- Ne [No. 225], neon hopping between interstitial positions, path: the easiest: HSE06 on a learned potential's paths diffusion energy barrier 0.02 eV
- ordered crystalline InGaZnO4, hydrogen hopping between interstitial positions, 1+ charge state: RPA+ on HSE06's orbitals (remark: this method missed its lab check) migration energy Em parallel to [0 1 0] 0.45 eV
- zincblende ZnS [No. 216], silicon hopping between interstitial positions, 4+ charge state: DFT-r2SCAN (remark: In r2SCAN a form with the displaced host atom further from the guest, or the host further rearranged, lies up to 0.5 eV below the lowest compact form) migration barrier in all three dimensions 2.24 eV
- β-Si3N4, chromium hopping between interstitial positions, 1+ charge state, unpaired electrons: 5: DFT-HSE06 (remark: this method missed its lab check) migration energy Em parallel to [0 0 1] 0.11 eV
- θ-Al2O3, nitrogen hopping between interstitial positions, 3- charge state: CCSD(T) embedded in RPA+ (remark: this method missed its lab check) migration energy Em parallel to [0 1 0] 1.50 eV
- orthorhombic Si2N2O [No. 36], zinc hopping between interstitial positions, neutral charge state: DFT-HSE06 E_mig along [0 0 1] 0.48 eV
- bixbyite Sc2O3 [No. 206], oxygen-vacancy-assisted migration of oxygen-site chlorine, 3+ charge state: DFT-r2SCAN migration barrier in all three dimensions 2.08 eV, highest transition state energy for dopant hopping 2.08 eV
- GeO2, Ag migration by the interstitial mechanism, α-quartz, charge +1: RPA+ on r2SCAN's orbitals (remark: this method missed its lab check) migration energy Em parallel to [0 0 1] 0.16 eV
- BiZn2O2(PO4) [No. 62], zinc vacancy diffusion, ion charge: 2, path: the easiest: r2SCAN on a learned potential's paths diffusion energy barrier 1.14 eV
- rutile SnO2 [No. 136], bromine hopping between interstitial positions, 1+ charge state: DFT-HSE06 E_mig along [0 0 1] 0.57 eV